[PET-OMat-S (machine-learned potential)] Mo3Ag (P2/m): conventional cell volume (4 atoms) = 64.82 Å³
[SevenNet-l3i5 (machine-learned potential)] HfTaNiSi2 (I-4m2): conventional cell volume = 158.4 Å³, number of formula units Z = 2, volume per atom = 15.84 Å³
[PET-MAD-S 1.6+D3(BJ) (machine-learned potential)] Na2PtI2Br4 (P-1): conventional cell volume = 267.1 Å³, number of atoms in the cell = 9, volume per atom = 29.68 Å³
[SevenNet-0 (machine-learned potential)] SnSi2Ge3 (Imm2): conventional cell volume = 288.9 Å³, number of atoms in the cell = 12
[SevenNet-0 (machine-learned potential)] SrCrGe (P4/nmm) (remark: not the ground state): conventional cell volume (Z = 2) = 155.9 Å³
[MS-B86bl] Mg2Zn2SSe3 (P-421m): conventional cell volume = 388.1 Å³, number of formula units Z = 2, volume per atom = 24.26 Å³
[r²SCAN] CaCu2Al2 (I4/mmm): conventional cell volume (20 atoms) = 356.1 Å³
[GGA-PBEsol] Ga3AlP4 (R3m): conventional cell volume (hexagonal axes) = 484.9 Å³, number of atoms in the cell = 24
[r2SCANh] MgBeB4C4 (Cm): conventional cell volume (Z = 2) = 172.4 Å³, volume per atom = 8.620 Å³
[LDA] Sr4BiAs (Cmcm): conventional cell volume (24 atoms) = 802.9 Å³, volume per atom = 33.45 Å³
[r²SCAN] Fr3RbCu4 (Pmmm): conventional cell volume (8 atoms) = 320.3 Å³, volume per atom = 40.04 Å³
[rev-vdW-DF2] ZrMoSe4 (P-6m2): conventional cell volume = 136.1 Å³, number of formula units Z = 1, volume per atom = 22.69 Å³
[GGA-PBEsol] rock-salt hafnium(IV) carbide: conventional cell volume (8 atoms) = 97.79 Å³
[GGA-PBEsol] BaSr2LaIn4 (I4/mmm): conventional cell volume = 1041 Å³, number of formula units Z = 4, volume per atom = 32.52 Å³
[PET-OMat-S (machine-learned potential)] Sc4TiIn5 (P4/mmm): conventional cell volume (10 atoms) = 218.4 Å³
[r²SCAN] MgPo2 (Pnnm): conventional cell volume = 202.5 Å³, number of formula units Z = 2
[MACE-MPA-0 (machine-learned potential)] PbSi2CGe2 (Imm2): conventional cell volume = 260.2 Å³, number of formula units Z = 2
[GGA-PBEsol] GaSc2N3 (P3m1): conventional cell volume (12 atoms) = 158.4 Å³, volume per atom = 13.20 Å³
[r²SCAN] Ge3Si2C (Cm): conventional cell volume = 210.8 Å³, number of atoms in the cell = 12
[r²SCAN] Ni5AuCo2 (I4/mmm): conventional cell volume (Z = 2) = 186.4 Å³
[r²SCAN] SrCaZr2O6 (Imm2): conventional cell volume (20 atoms) = 271.1 Å³
[r2SCAN+rVV10] CsRbO (C2/m): conventional cell volume (12 atoms) = 357.5 Å³, volume per atom = 29.79 Å³
[GGA-PBE] rock-salt sodium bromide (Fm-3m): conventional cell volume = 219.0 Å³, number of atoms in the cell = 8
[PET-OMat-S (machine-learned potential)] YRu2GeP (I4mm): conventional cell volume = 168.2 Å³, number of formula units Z = 2, volume per atom = 16.82 Å³
[SCAN+rVV10] BaPdO3 (P63mc): conventional cell volume (Z = 2) = 147.8 Å³
[r2SCAN+D3(BJ)-ATM] Zr2Ta2Rh (I4/mmm): conventional cell volume (10 atoms) = 185.3 Å³
[HSE06+D3] Al5In3Se8 (Cm): conventional cell volume = 865.6 Å³, number of formula units Z = 2
[r²SCAN] Nb6Cr5Ni (Immm): conventional cell volume (24 atoms) = 351.2 Å³, volume per atom = 14.63 Å³
[PET-OMAD-S (machine-learned potential)] Hf2ZrTiO8 (C222): conventional cell volume = 318.5 Å³, number of formula units Z = 2, volume per atom = 13.27 Å³
[AM05] LaAlS2 (Pmn21): conventional cell volume = 165.3 Å³, number of atoms in the cell = 8, volume per atom = 20.66 Å³
[r2SCAN+rVV10] Y5BTe4 (I4): conventional cell volume (20 atoms) = 545.8 Å³
[GGA-PBEsol] InAlN2 (I-42d): conventional cell volume = 202.8 Å³, number of atoms in the cell = 16